## CaGa2Se4 (Pc)
r²SCAN+D3 results
magnetic moment: 0.00 μB per formula unit

## O6SiSn2 (P21212)
r²SCAN+rVV10 results
magnetic moment: 0.00 μB per formula unit

## NiPd3Ge3As (Pm)
DFT-r2SCAN results
magnetic moment: 0.00 μB per formula unit

## B20-type GeMn
r²SCAN+rVV10 results
remark: other calculations of this phase find no net moment
magnetic moment: 2.41 μB per formula unit

## Nb4Fe5Ge (P4/mmm)
DFT (LDA) results
remark: another spin order may be lower
magnetic moment: 3.91 μB per formula unit

## FeCo4 (I4/m)
TASK results
magnetic moment: 10.76 μB per formula unit

## CaLaSiPS6 (R3)
DFT-r2SCAN results
magnetic moment: 0.00 μB per formula unit

## HfFe6Ga6 (Immm)
DFT-r2SCAN results
magnetic moment: 13.88 μB per formula unit

## CGaTi6 (R-3)
DFT-r2SCAN results
remark: the magnetic order is undecided
magnetic moment: 1.06 μB per formula unit

## CoCuNb2 (P4/mmm)
vdW-DF-cx results
magnetic moment: 0.00 μB per formula unit

## Cu2Nd3O28PS3Te4Ti (P1)
r²SCAN+U results
remark: 4f moments left out
magnetic moment: 0.00 μB per formula unit

## TiGeMoO6 (P-421m)
r²SCAN+U results
remark: the magnetic order is undecided
magnetic moment: 2.00 μB per formula unit